DFT results

r²SCAN predicts that tetragonal TiCuSi₂ in P4/nmm has a density of 5.12 g/cm^3, an energy of cohesion of 4.91 eV/atom and a N(EF) of 0.47 per eV per atom. r²SCAN predicts that tetragonal Zr₃Nb₄Zn in P4/mmm has a density of 7.62 g/cm^3, an energy relative to the most stable decomposition products of 21 meV atom⁻¹ and a N(EF) of 1.07 per eV per atom. r²SCAN+rVV10 predicts that Cs2PbI2Cl2 in I4/mmm has a density of 4.41 g/cm^3, an energy relative to the most stable decomposition products of -7 meV atom⁻¹ and an energy of cohesion of 3.14 eV/atom. r²SCAN gives monoclinic Mg₂PN₃ in Cc a density of 3.09 g/cm^3, an energy relative to the most stable decomposition products of 85 meV atom⁻¹ and an energy of cohesion of 4.57 eV/atom.